## CdTe2 (space group Pnnm, No. 58), temperature: 600, bands: hse06, carriers: holes, doping: 19
phonons at Γ and the response to a field (r²SCAN+rVV10) results
relative permittivity ε_r (static, AMSET input): 22.2
effective polar optical phonon energy: 13 meV

## Sn2CuMgAs4 (space group I-4, No. 82)
r²SCAN+rVV10 results
K_0: 62 GPa

## CuSrSbTe3 (space group P21/m, No. 11)
HSE06 with spin–orbit coupling results
Seebeck coefficient S (undoped, DOS scattering, 600 K): -695 uV/K
Seebeck coefficient S (undoped, DOS scattering, 900 K): -442 uV/K

## Cu3Sr2O4Cl2 (space group I4/mmm, No. 139), (112) slab, Sr termination above CuO2Cl2, from the bulk band edges
HSE06 results
surface ionisation energy: 4.32 eV

## HgCs2I (space group Cmcm, No. 63), constrained to the Cs2HgBr lattice
GGA-PBEsol results
lowest Γ-point phonon frequency excluding acoustic modes (imaginary reported as negative): 11.75 cm⁻¹

## Pt3Hg5 (space group Cmmm)
r²SCAN-L results
density of states within about 0.2 eV of the Fermi energy: 0.303 states/eV per atom

## In3Pt3Sr (space group Pmmn, No. 59)
r²SCAN results
ΔE_f: -0.75 eV per atom

## BiLa4AsSe2 (space group P2/m, No. 10)
r²SCAN+rVV10 results
average La Bader charge: 1.58 e
average Bi Bader charge: -1.59 e
average As Bader charge: -1.80 e
average Se Bader charge: -1.47 e